formula & symmetry & case & functional & remark & result & expt. \\
\hline
tetragonal VRu$_{3}$Si$_{2}$ & No. 123 & - & DFT (r2SCAN) & metallic, and in good metals electrons carry most of the heat & bulk over shear modulus 2.16; longitudinal sound speed 7.03 km/s; transverse sound speed 3.76 km/s; mean sound speed 4.20 km/s; Debye temperature 536 K; minimum lattice thermal conductivity 1.5 W/(m K) & - \\
hexagonal Zr$_{6}$NiSe$_{2}$ & No. 189 & - & DFT (r2SCAN) & - & nearest neighbours (Zr–Ni) 2.58 Å; nearest neighbours (Zr–Se) 2.87 Å & - \\
tetragonal Sr$_{5}$GaGe$_{2}$ & No. 140 & - & DFT (r2SCAN) & - & quadrupole coupling size (Ge) 48.7 MHz; highest NQR line (Ge) 7.95 MHz & - \\
La2Pd2AlInGa4 & Pmm2 & - & DFT (r2SCAN) & - & bulk modulus 87 GPa & - \\
triclinic Y$_{4}$Zr$_{3}$O$_{12}$ & No. 2 & mobile holes (h⁺) & HSE06 + SOC & - & Seebeck coefficient at 600 K (doping 1e+18 per cm³) 806 μV/K; Seebeck coefficient at 600 K (doping 1e+19 per cm³) 608 μV/K; Seebeck coefficient at 600 K (doping 1e+20 per cm³) 410 μV/K; Seebeck coefficient at 600 K (doping 1e+21 per cm³) 214 μV/K & - \\
La2NiGa7 & I41md & - & DFT (r2SCAN) & - & absorption of a small sphere in water (400 to 700 nm) 12 μm²/μm³; absorption of a small sphere in water (700 to 1350 nm) 4.6 μm²/μm³ & - \\
tetragonal Co$_{5}$InGa$_{4}$ & No. 123 & - & DFT (r2SCAN) & - & largest spin moment within a sphere 1.02 μB & - \\
GaAl2N3 & P-3m1 & at 8 GPa & DFT (r2SCAN) & without LO-TO splitting & top optical phonon 820 cm-1 & - \\
trigonal CoNi$_{3}$Cu$_{2}$ & No. 164 & - & DFT (r2SCAN) & - & magnetisation 0.68 T; spin polarisation at Fermi level -68 % & - \\
α-ThSi2-type LaSi2 & I41/amd & - & DFT (r2SCAN) & - & energy of formation -0.71 eV/atom & formation enthalpy -183 kJ/mol (298 K) \\
orthorhombic NaGaH$_{4}$ & No. 63 & - & DFT (r2SCAN) & - & hole mass (along c) 1.2 m_e; hole mass (along b) 1.3 m_e; hole mass (along a) 2.1 m_e & - \\
monoclinic Ir$_{2}$PtCuAl$_{2}$ & No. 5 & - & HSE03+SOC & - & computed band gap 0.00 eV & - \\
monoclinic Ti$_{2}$Pd$_{3}$Cu$_{2}$ & No. 12 & - & DFT (r2SCAN) & - & resistivity times mean free path along worst axis 25.2 ×10⁻¹⁶ Ω m² & - \\
triclinic C$_{16}$H$_{22}$F$_{4}$I$_{2}$N$_{2}$ & No. 2 & - & r2SCAN+rVV10 & - & quadrupole coupling size (I) 2171 MHz; highest NQR line (I) 650 MHz & - \\
tetragonal AgGaAt$_{4}$ & No. 82 & - & r2SCAN+rVV10 & - & electrons per atom (filled shells, At 6p) 5.2; band centre from the valence band top (filled shells, At 6p) -1.81 eV & - \\
Nb8Ga & Fmmm & - & DFT (r2SCAN) & - & elastic constant (C44) 53.7 GPa; elastic constant (C55) 36.5 GPa; elastic constant (C66) 53.7 GPa & - \\